DFT results

We ran DFT (r2SCAN) on YSn<sub>4</sub>Ta<sub>3</sub>O<sub>13</sub> (P1, No. 1) and found that its conventional cell volume (Z = 1) is 314.2 Å³.
We ran DFT (r2SCAN) on Zr<sub>4</sub>CuAl<sub>7</sub> (R-3m, No. 166) and found that its conventional cell volume (hexagonal axes) is 620.6 Å³, its number of atoms in the cell is 36 and its volume per atom is 17.24 Å³.
When HfTi<sub>4</sub>MoN<sub>6</sub> (C2/m, No. 12) is calculated with PET-OMAD-S (machine-learned potential), the conventional cell volume is 235.0 Å³ and the number of atoms in the cell is 24.
When VSn<sub>3</sub>SSe<sub>7</sub> (P3m1, No. 156) is calculated with HSE06+D3(BJ), the conventional cell volume (12 atoms) is 276.5 Å³.